First-principles data

InCrF₄ (space group #123); r2SCAN meta-GGA; cell volume 92.82 Å³; number of atoms in the cell 6; volume per atom 15.47 Å³
TaW₅ (space group #65); SevenNet-l3i5 (machine-learned potential); cell volume (Z = 2) 196.6 Å³
ordered Mg₀.₅Cd₀.₅Te₀.₅S₀.₅ (space group #156); r2SCAN+rVV10; cell volume (4 atoms) 113.7 Å³
Hf₂TiNbN (space group #123); HSE06 hybrid DFT; cell volume (5 atoms) 82.45 Å³; volume per atom 16.49 Å³
TaW₃Ge₂Si₆ (space group #8); DFT (PBEsol); cell volume 336.8 Å³; number of formula units Z 2
Na₅Co₄O₉ (space group #12); r2SCAN+U; cell volume (Z = 4) 689.8 Å³
Na₂Sn₃B₃N₃Se₄ (space group #150); r2SCAN+rVV10; cell volume 296.2 Å³; number of formula units Z 1
TaV₂In (space group #131); r2SCAN meta-GGA; cell volume 137.8 Å³; number of formula units Z 2; volume per atom 17.22 Å³
Cu2Al3 (space group P-3m1); r2SCAN-L; cell volume (Z = 1) 72.91 Å³
CaIrRuSn₂ (space group #119); r2SCAN meta-GGA; cell volume 218.2 Å³; number of atoms in the cell 10
Sr₂Pd₂Ag (space group #71); r2SCAN meta-GGA; cell volume 244.1 Å³; number of atoms in the cell 10
TiCuGaGe (space group #47); r2SCAN meta-GGA; cell volume (4 atoms) 57.48 Å³